Computed values

DFT-r2SCAN gives CeCu3B in Pm-3m (on the lattice of CeRh3B) a spin polarisation near the Fermi level of 86.49 %.
mBEEF gives GdTe2 in P4/nmm (-1% uniaxial strain along [001]) a spin polarisation near the Fermi level of -5.31 % and a highest spin moment of any atom of 6.846 μB.
DFT-PBEsol gives Mn2C in I4/mcm a spin polarisation near the Fermi level of 0.26 % and a highest spin moment of any atom of 0.298 μB.
DFT-PBEsol predicts that the (110) surface of HfIrCoIn in F-43m (9.0 Å film) (remark: doubtful: the cells may be in different spin or electronic states, so their differences needn't come from the stated change) has a spin polarisation near the Fermi level of 11.02 %.
DFT-r2SCAN predicts that the (100) Ir3Co surface in I4/mmm (5.6 Å film) has a spin polarisation near the Fermi level of -7.91 % and a highest spin moment of any atom of 2.175 μB.
BLYP predicts that Mg7TiH16 in Fm-3m (remark: doubtful) has a spin polarisation near the Fermi level of 43.77 %.
vdW-DF predicts that NiGeS3 in P-31m has a spin polarisation near the Fermi level of 59.18 % and a highest spin moment of any atom of 0.618 μB.
DFT-HSE06 gives Mn4Pd3Pt in P4/mmm (remark: not the ground state; doubtful) a spin polarisation near the Fermi level of -2.95 %.